Simulation summary

compound & space group & case & method & remark & result \\
\hline
tetragonal MgCN$_{2}$ & I$\bar{4}$2d, no. 122 & - & r2SCAN meta-GGA & - & root-mean-square displacement of Mg along one axis at 298 K 0.116 Å; root-mean-square displacement of C along one axis at 298 K 0.114 Å; root-mean-square displacement of N along one axis at 298 K 0.132 Å \\
triclinic SrSe$_{2}$O$_{5}$ & P$\bar{1}$, no. 2 & - & r2SCAN meta-GGA & - & 4p orbital population per Se atom (occupied states) 2.1; occupied Se 4p band centre relative to the VBM -4.66 eV; 2p orbital population per O atom (occupied states) 4.9; occupied O 2p band centre relative to the VBM -2.49 eV \\
monoclinic BiGaSr$_{4}$ & C2/c, no. 15 & substitutional Pb impurity at the Bi site (PbBi), 1/4 substitution & HSE06 hybrid DFT & - & energy of substitution 0.76 eV \\
monoclinic PaSrK$_{2}$Te$_{4}$ & P2/m, no. 10 & - & r2SCAN+rVV10 & - & atomisation energy per atom 4.03 eV per atom; density 5.00 g/cm³; formation energy E$_{f}$ calculated with spin–orbit coupling (SOC) -1.439 eV per atom \\
Hf2Al3 & Fdd2 & - & r2SCAN meta-GGA & - & volume-normalised absorption cross-section of a small spherical particle in water over 400–700 nm 12 μm²/μm³; volume-normalised absorption cross-section of a small spherical particle in water over 700–1350 nm 4.9 μm²/μm³ \\
orthorhombic CrHf$_{2}$N$_{3}$(0 0 1) surface & Immm, no. 71 & 4.6 Å slab & DFT (PBEsol) & doubtful & near-Fermi-level density of states (DOS, window half-width ≈ 0.2 eV) 0.533 states/eV per atom; spin polarization near E$_{F}$ 35.05 % \\
trigonal Ti$_{2}$HfS$_{2}$Se$_{4}$ & P3m1, no. 156 & in the unit cell of HfSn$_{2}$S$_{2}$Se$_{4}$ & r2SCAN meta-GGA & - & theoretical electronic band gap 0.28 eV \\
rhombohedral PtMgF$_{6}$ & R$\bar{3}$, no. 148 & conduction electrons & HSE06 with spin–orbit coupling & - & peak τ-scaled power factor σS²/τ at room temperature 17 ×10¹⁰ W/(m K² s); peak τ-scaled power factor σS²/τ at 600 K 20 ×10¹⁰ W/(m K² s); peak τ-scaled power factor σS²/τ at 900 K 17 ×10¹⁰ W/(m K² s) \\
amorphous silicon-carbon (59 at.% Si and 41 at.% C, mass density 2.500 g cm⁻³) & - & - & r2SCAN+rVV10 & a learned potential made the glass & Cahill-Pohl minimum thermal conductivity at room temperature 1.4 W/m·K; glass-limit thermal conductivity from Cahill's formula for T ≫ Θ$_{D}$ 2.0 W/m·K; speed of sound (longitudinal) 9.12 km s⁻¹; S-wave velocity 5.80 km s⁻¹ \\
LiSrZrAu & F-43m & - & PET-MAD-S 1.6 (machine-learned potential) & without LO-TO splitting & highest optical phonon frequency at Γ 297 cm^-1 \\
cubic Ba$_{4}$SiP$_{4}$ & P$\bar{4}$3n, no. 218 & - & r2SCAN+rVV10 & - & ΔE$_{hull}$ 0.0 meV per atom; atomisation energy per atom 4.31 eV per atom; density 4.22 g/cm³ \\
K3SrNp2O9 & P-3m1 & - & r2SCAN meta-GGA & - & Np–O nearest-neighbor distance 1.96 Å; Sr–O nearest-neighbor distance 2.43 Å; K–O nearest-neighbor distance 3.02 Å \\
hexagonal PbHgCa & P6$_{3}$/mmc, no. 194 & - & r2SCAN meta-GGA & - & heat of formation -0.43 eV per atom \\
trigonal RhSF & P3m1, no. 156 & Rh interstitial (Rh$_{i}$), defect formation energy minimized over growth conditions & r2SCAN+rVV10 with HSE06 band edges & - & formation energy at the VBM for charge state +1 1.00 eV; formation energy at the VBM for charge state 0 2.29 eV; formation energy at the VBM for charge state -1 3.75 eV; formation energy at the VBM for charge state -2 6.02 eV \\
TiTeSe4 & Imma & holes & HSE06 with spin–orbit coupling & - & peak τ-scaled power factor σS²/τ at room temperature 4.9 ×10¹⁰ W/(m K² s); peak τ-scaled power factor σS²/τ at 600 K 15 ×10¹⁰ W/(m K² s); peak τ-scaled power factor σS²/τ at 900 K 26 ×10¹⁰ W/(m K² s) \\
La2NiRhGe4 & Amm2 & (100) surface, ending in LaNiGe2 over LaRhGe2 and, on the other side, ending in LaRhGe2 over LaNiGe2 & r2SCAN meta-GGA & - & mean surface excess energy per unit area 1.13 J m-2; mean tensile surface stress τ (in-plane average) 2.2 N/m \\